With DFT-HSE06, we obtain for YRu$_{2}$Ge$_{2}$ (space group I4/mmm, no. 139) a calculated energy band gap of 0.00 eV. Calculations on K2PdO2 (space group Cmc21) with r2SCAN0 yield a calculated energy band gap of 4.45 eV. Calculations on AgCdSCl (space group P4/mmm, no. 123) with r2SCANh yield a calculated energy band gap of 0.16 eV. With DFT-HSE06, we obtain for Ca$_{3}$Ga$_{3}$TaSi$_{2}$O$_{14}$ (space group P321, no. 150) a calculated energy band gap of 5.88 eV.